First-principles data

TM run on Mg4CuZn in No. 97 finished: volume of the unit cell (12 atoms) = 217.7 Å³
PET-OMat-S (machine-learned potential) run on MoCd3 in No. 221 finished: cell volume V = 76.22 Å³, number of formula units Z = 1
EAM (force field) run on Pd3Co in No. 15 finished: unit-cell volume (Z = 4) = 223.5 Å³
MS2 run on Pb3Hf2TiO9 in No. 123 finished: unit cell volume (15 atoms) = 198.8 Å³
r²SCAN run on CaLaYAg in No. 99 finished: volume of the unit cell = 126.1 Å³, number of formula units Z = 1
DFT-LDA run on CrSbO4 in No. 65 finished: conventional cell volume (12 atoms) = 128.6 Å³
GGA-PBEsol run on V2Pt in No. 69 (remark: doubtful: it relaxed to a cell whose proportions differ from the given one's by over 8%) finished: unit cell volume (Z = 4) = 164.5 Å³
r²SCAN+D3(BJ) run on Hf3PtS8 in No. 164 finished: conventional cell volume = 255.5 Å³, number of atoms in the cell = 12
BEEF-vdW run on Pt5Se6Te4 in No. 156 finished: volume of the conventional unit cell = 357.2 Å³, number of formula units Z = 1, volume per atom = 23.81 Å³
r²SCAN run on ThOF2 in Pmmn finished: conventional cell volume = 101.1 Å³, number of formula units Z = 2, volume per atom = 12.64 Å³
revTPSS run on Au3GaAl8 in Pm-3m finished: cell volume (12 atoms) = 216.7 Å³, volume per atom = 18.06 Å³
r²SCAN run on MgCd4SSe4 in No. 160 finished: conventional cell volume (hexagonal axes) = 828.3 Å³, number of formula units Z = 3, volume per atom = 27.61 Å³
HSE run on SrAu2Ga in No. 166 finished: unit cell volume (hexagonal axes, Z = 3) = 289.5 Å³
AM05 run on B1 NbC finished: conventional cell volume = 88.16 Å³, number of atoms in the cell = 8, volume per atom = 11.02 Å³
HSE run on ScCu4In in No. 216 finished: volume of the conventional unit cell = 354.7 Å³, number of formula units Z = 4
GGA-PBEsol run on SrBiAsO6 in No. 149 finished: unit cell volume = 127.8 Å³, number of formula units Z = 1
r²SCAN+rVV10 run on Sn2SbTe2 in No. 31 finished: unit cell volume = 633.6 Å³, number of formula units Z = 4
PET-OMAD-S (machine-learned potential) run on In2Al in No. 12 finished: unit cell volume (Z = 4) = 273.6 Å³
r²SCAN run on HfZr2Zn3 in No. 123 finished: volume of the conventional unit cell = 108.6 Å³, number of formula units Z = 1
r²SCAN run on CdAs2 in Pna21 finished: unit cell volume = 329.4 Å³, number of formula units Z = 4
GGA-PBE run on delta-MoN in P63mc finished: unit cell volume (Z = 8) = 162.2 Å³
r²SCAN+rVV10 run on PbTi2SnO6 in P-1 finished: cell volume V = 287.4 Å³, number of formula units Z = 2
r²SCAN+U run on Na3FeO3 in No. 14 finished: cell volume (Z = 4) = 378.0 Å³
HSE run on AcTiTaO6 in No. 163 finished: cell volume V (Z = 2) = 253.1 Å³